DFT results

According to r²SCAN, CoIrSb6 in C2/m has a unit-cell volume (Z = 4) of 778.6 Å³ and a volume per atom of 24.33 Å³.

At the PET-OMat-S (machine-learned potential) level, PtIn4 in Pm-3m shows a unit-cell volume of 143.7 Å³ and a number of formula units Z of 1.

According to PBEsol, Cs2PbCl2IBr in Fmm2 has a cell volume V of 1157 Å³ and a number of atoms in the cell of 28.

At the optB86b-vdW level, AgBiSCl2 in Cmcm shows a cell volume (Z = 4) of 478.0 Å³.

According to PBE+D3(BJ), hafnium disulfide (HfS2) in Pa-3 has a unit-cell volume of 243.2 Å³ and a number of atoms in the cell of 12.

According to r2SCAN+rVV10, Mn(SCN)2 in C2/m has a unit cell volume (Z = 2) of 243.6 Å³ and a volume per atom of 17.40 Å³.

According to revTPSS, rock-salt indium phosphide has a unit cell volume (8 atoms) of 164.6 Å³.

At the PBE level, 6H-zinc sulfide shows a unit cell volume of 242.0 Å³ and a number of formula units Z of 6.

At the PBE level, Mn3FeP8 in P2/m shows a volume of the unit cell (Z = 1) of 158.2 Å³ and a volume per atom of 13.18 Å³.

At the PBEsol level, HgIn2SeTe3 in P1 shows a unit cell volume of 230.5 Å³ and a number of formula units Z of 1.

At the r2SCAN+rVV10 level, Ga3P4 in Cm shows a unit cell volume (Z = 20) of 2773 Å³ and a volume per atom of 19.81 Å³.

According to PBEsol, at 300 K with vibrations, on the crystal relaxed again in that, dolomite CaMg(CO3)2 in R-3 has a unit cell volume (hexagonal axes) of 323.7 Å³ and a number of formula units Z of 3.

According to PBE, Ge2N2O in Cmc21 has a cell volume V (Z = 4) of 285.8 Å³ and a volume per atom of 14.29 Å³.

At the rev-vdW-DF2 level, SnGeAs4Te8 in C2/m shows a volume of the conventional unit cell of 797.7 Å³ and a number of formula units Z of 2.

According to r²SCAN, La2YPd4Sn3 in P-4m2 has a unit cell volume (10 atoms) of 236.1 Å³.

According to PBEsol, Sr2HfZrO6 in P4/mcc has a cell volume of 271.8 Å³ and a number of formula units Z of 2.

At the PBE level, YMg2 in P6_3/mmc shows a unit cell volume of 312.1 Å³ and a number of atoms in the cell of 12.

According to r²SCAN, BaCa3La6Sc4Mg6Ge10H6 in P4mm has a unit cell volume of 764.6 Å³ and a number of atoms in the cell of 36.

According to vdW-DF2, VSn2TaTe7Se in Pm has a volume of the unit cell of 419.6 Å³ and a number of atoms in the cell of 12.

At the r2SCAN+rVV10 level, Na2Pd5AlI2Cl2 in I4/mmm shows a unit-cell volume of 529.0 Å³, a number of atoms in the cell of 24 and a volume per atom of 22.04 Å³.

According to PBEsol, NiCu2Sn4 in C2/m has a unit-cell volume of 260.1 Å³ and a number of formula units Z of 2.

At the r²SCAN level, HfFeGe in P4/nmm shows a unit-cell volume (6 atoms) of 93.69 Å³ and a volume per atom of 15.61 Å³.

According to r2SCAN+U, Mn2GaCr3O8 in R-3m has a conventional cell volume (hexagonal axes, 42 atoms) of 452.8 Å³.

At the LDA level, WC-type MoN in P-6m2 shows a volume of the conventional unit cell (2 atoms) of 19.47 Å³.